Calculated properties

At the DFT (r2SCAN) level, Mn4Cu2Se5 in #8 shows a conventional cell volume of 502.5 Å³ and a number of atoms in the cell of 22. According to r2SCAN+rVV10, aluminium arsenite in #148 has a conventional cell volume (hexagonal axes) of 369.9 Å³ and a number of atoms in the cell of 30. According to DFT (r2SCAN), AuZnF3 in #29 has a unit cell volume of 267.2 Å³ and a number of atoms in the cell of 20. According to r2SCAN+rVV10, thallium hexachlorohafnate in #225 has a cell volume V (Z = 4) of 968.4 Å³ and a volume per atom of 26.90 Å³. According to r2SCAN+rVV10, NbScS4 in #12 has a unit cell volume (12 atoms) of 253.0 Å³. According to MACE-MPA-0+D3(BJ) (machine-learned potential), HfSeTe in #10 has a unit cell volume (6 atoms) of 161.8 Å³. At the DFT (r2SCAN) level, In2Y4O9 in #14 shows a cell volume of 883.2 Å³ and a number of formula units Z of 4. At the vdW-DF-cx level, AlB2-type tantalum diboride in #191 shows a volume of the unit cell of 27.18 Å³, a number of atoms in the cell of 3 and a volume per atom of 9.061 Å³. At the PBEsol+U level, ZnCdMg2Te4 in #156 shows a cell volume V of 257.3 Å³ and a number of formula units Z of 1. According to DFT (PBE), ScCoGa5 in P4/mmm has a unit cell volume of 114.3 Å³, a number of formula units Z of 1 and a volume per atom of 16.33 Å³. At the rVV10 level, Al4SeS5 in #8 shows a volume of the unit cell of 413.6 Å³ and a number of formula units Z of 2. At the DFT (r2SCAN) level, BeCd3S3Se in #160 shows a volume of the conventional unit cell (hexagonal axes, 24 atoms) of 551.7 Å³. At the EAM (force field) level, Pt3Ti5 in #115 shows a cell volume (8 atoms) of 134.1 Å³. At the DFT (PBEsol) level, Zr3As4 in #220 shows a unit cell volume of 527.8 Å³ and a number of atoms in the cell of 28. At the DFT (r2SCAN) level, Au3Pd4Cr in #51 shows a cell volume V of 254.1 Å³ and a number of atoms in the cell of 16. According to optB88-vdW, ferroelectric sodium nitrite has a conventional cell volume (8 atoms) of 104.6 Å³ and a volume per atom of 13.08 Å³.